First-principles data

LaCo₃CuC (P6/mmm) was studied in PBEsol, where its unit-cell volume equals 147.4 Å³ and its number of formula units Z equals 2.
PbGe₅SiC (Pmm2) was studied in r²SCAN, where its cell volume V (8 atoms) equals 168.7 Å³.
Within MACE-MPA-0 (machine-learned potential), antiperovskite Sr₃SnO is found to have a cell volume of 137.4 Å³ and a number of atoms in the cell of 5.
Within r2SCAN+rVV10, C₇H₁₆N₆O₃ (P1̄) is found to have a volume of the conventional unit cell (64 atoms) of 519.7 Å³.
CoCr2O6 (P42/mnm) was studied in r²SCAN, where its unit cell volume (Z = 2) equals 163.4 Å³ and its volume per atom equals 9.080 Å³.
Within PET-OMAD-S (machine-learned potential), PbZn3Se2Te2 (Cm) is found to have a cell volume V of 456.3 Å³, a number of atoms in the cell of 16 and a volume per atom of 28.52 Å³.
YScAl₂N₄ (P4/mmm) was studied in vdW-DF3-opt1, where its unit cell volume (Z = 1) equals 88.34 Å³.
Within rSCAN, NaTaN₂ (R3̄m) is found to have a cell volume V (hexagonal axes, Z = 3) of 142.2 Å³ and a volume per atom of 11.85 Å³.